Calculated properties

With r2SCAN+U, we obtain for CuCoF6 [P2_1/c, #14] a crystal density of 4.27 g/cc and a formation energy ΔE_cp relative to the most competing phases of 0 meV/atom. With PBEsol, we obtain for K4ICl3 [Pm-3m, #221] a crystal density of 2.355 g/cc, an average nearest-neighbor distance of 3.250 angstrom, an a-axis lattice constant of 6.501 angstrom, an average distance from Cl to its 6 nearest neighbors of 3.250 angstrom and an average distance from I to its 6 nearest neighbors of 3.250 angstrom. With r2SCAN, we obtain for K2BeS2 [Ibam, #72] a crystal density of 2.14 g/cc, a formation energy ΔE_cp relative to the most competing phases of -44 meV/atom and a cohesive energy of 3.62 eV per atom. Calculations on TlLaBr6 [R3, #146] with r2SCAN yield a crystal density of 4.51 g/cc, a formation energy ΔE_cp relative to the most competing phases of 57 meV/atom and a cohesive energy of 3.14 eV per atom.